zinc-blende magnesium selenide [F-43m, no. 216], -1.2% biaxial strain in the (001) plane by PBEsol -> frequency of the lowest Γ-point optical mode (negative values denote imaginary frequencies) 272.3 cm⁻¹, orientation-averaged phonon thermal conductivity at room temperature 17.62 W/m·K, κ_lat ⊥ c at room temperature 17.48 W/m·K, c-axis κ_lat at room temperature 17.89 W/m·K, mean κ_lat of the monoisotopic crystal at room temperature 18.81 W/m·K
Y2GeS [R-3m, no. 166] by PET-OMat-S (machine-learned potential) -> frequency of the lowest Γ-point optical mode (negative values denote imaginary frequencies) 123.8 cm⁻¹
Cd3Ir4Si [I4/mmm, no. 139] by PET-MAD-S 1.6 (machine-learned potential) -> frequency of the lowest Γ-point optical mode (negative values denote imaginary frequencies) 41.49 cm⁻¹
AuHf5 [Cmmm, no. 65] by HSE06 -> frequency of the lowest Γ-point optical mode (negative values denote imaginary frequencies) 66.57 cm⁻¹
SnPb2Cd2S5 [R3m, no. 160] by r²SCAN -> frequency of the lowest Γ-point optical mode (negative values denote imaginary frequencies) 33.26 cm⁻¹
AlIn2BP4 [Amm2, no. 38] by r²SCAN -> frequency of the lowest Γ-point optical mode (negative values denote imaginary frequencies) 59.66 cm⁻¹
Ba2N2Br [C2/c] by PBEsol -> frequency of the lowest Γ-point optical mode (negative values denote imaginary frequencies) 62.02 cm⁻¹
LaLuO3 [P-6m2] by r2SCAN+D3(BJ) -> frequency of the lowest Γ-point optical mode (negative values denote imaginary frequencies) 83.13 cm⁻¹, mean electronic dielectric constant ε∞ 3.446, zero-frequency electronic refractive index (directional average) 1.856, linear birefringence (e-ray index minus o-ray index) 0.242